DFT results

When Cu2ZnVS4 (I-4) is calculated with PET-OMat-S (machine-learned potential), the volume of the unit cell (Z = 2) is 300.7 Å³.
We ran PBEsol on ScInN2 (P3m1) and found that its volume of the conventional unit cell is 58.85 Å³, its number of atoms in the cell is 4 and its volume per atom is 14.71 Å³.
When CsCl-type ScAu is calculated with HSEsol, the volume of the unit cell (Z = 1) is 37.96 Å³.
We ran PET-OMat-S (machine-learned potential) on SnGe2Si7C2 (Cm) and found that its cell volume is 431.6 Å³ and its number of formula units Z is 2.
When Sr8As5Te (I-4) is calculated with r²SCAN+rVV10, the unit cell volume is 856.5 Å³ and the number of atoms in the cell is 28.
We ran LDA on Au (Im-3m) and found that its volume of the unit cell is 33.20 Å³ and its number of atoms in the cell is 2.
When KCaP (P4/nmm) is calculated with r2SCAN, the cell volume V (Z = 2) is 187.9 Å³.
We ran PBEsol on Co3Ga2Al (P4/mmm) and found that its unit cell volume (6 atoms) is 68.28 Å³.
When Y2S3 (R-3c) is calculated with SCAN, the conventional cell volume (hexagonal axes, Z = 6) is 759.6 Å³ and the volume per atom is 25.32 Å³.
When CuAu-type CuInSe2 is calculated with PET-MAD-S 1.6 (machine-learned potential), the unit cell volume is 98.30 Å³ and the number of atoms in the cell is 4.
We ran HISS on Ta2VC2Si (I4mm) and found that its cell volume V is 155.5 Å³, its number of formula units Z is 2 and its volume per atom is 12.96 Å³.
We ran PBEsol on CuAuNiSn2 (P3m1) and found that its unit-cell volume is 86.82 Å³, its number of formula units Z is 1 and its volume per atom is 17.36 Å³.
When MgZn2-type HfAl2 is calculated with r²SCAN+D3, the unit cell volume (12 atoms) is 202.1 Å³.
When Sr2InGa7 (P-4m2) is calculated with r2SCAN, the unit cell volume is 219.2 Å³ and the number of formula units Z is 1.
When Ba24ThZr2RuO32 (P4/mmm) is calculated with r2SCAN, the unit cell volume is 1269 Å³ and the number of atoms in the cell is 60.
When Pb2NiUS5 (Cmc21) is calculated with r2SCAN, the unit cell volume (36 atoms) is 847.8 Å³.
We ran PBEsol on Ta5V3W2Ru2 (I4mm) and found that its cell volume V is 369.2 Å³ and its number of atoms in the cell is 24.
We ran r²SCAN+rVV10 on Sr2InO3Cl (P-421m) and found that its unit-cell volume is 483.6 Å³ and its number of formula units Z is 4.
When RbBaBr3 (Pmmn) is calculated with PBEsol+D3(BJ), the unit cell volume is 364.3 Å³ and the number of formula units Z is 2.
We ran PBE on GeSi3C3Sn (P3m1) and found that its cell volume (8 atoms) is 114.2 Å³.
When YCu3Ge2 (P6/mmm) is calculated with r2SCAN, the volume of the unit cell (6 atoms) is 95.52 Å³.
We ran PBE+U on Ca2VSeO6 (I4/m) and found that its cell volume is 237.8 Å³ and its number of atoms in the cell is 20.
We ran r²SCAN+rVV10 on Ga2AlTe3 (C2/m) and found that its cell volume V (Z = 4) is 741.1 Å³.
When PbV2O6 (C222) is calculated with HISS, the conventional cell volume is 804.4 Å³ and the number of atoms in the cell is 54.
We ran r²SCAN+D3(BJ) on PTe (C2/m) (remark: doubtful: the cell's symmetry or starting geometry may have kept it from a lower structure) and found that its cell volume is 565.8 Å³ and its number of formula units Z is 12.
When Ag (R-3m) is calculated with PET-OMAD-S (machine-learned potential), the cell volume (hexagonal axes, 9 atoms) is 149.6 Å³.
We ran vdW-DF2 on cubic double perovskite Sr2AlNbO6 and found that its unit-cell volume (40 atoms) is 502.8 Å³.
When NaMnP (P4/nmm) is calculated with MACE-MPA-0 (machine-learned potential), the unit-cell volume is 102.5 Å³ and the number of atoms in the cell is 6.
We ran MACE-MPA-0 (machine-learned potential) on YScIn6 (P4/mmm) and found that its cell volume (Z = 1) is 195.0 Å³ and its volume per atom is 24.38 Å³.
We ran PBEsol on Tl5GaBi6 (I4/mmm) and found that its unit cell volume (24 atoms) is 696.2 Å³.
We ran HSE06 on Ca2LuF7 (Imm2) and found that its unit cell volume is 245.4 Å³, its number of atoms in the cell is 20 and its volume per atom is 12.27 Å³.
When NaCl (P63/mmc) is calculated with PBE, the volume of the conventional unit cell is 112.0 Å³ and the number of formula units Z is 2.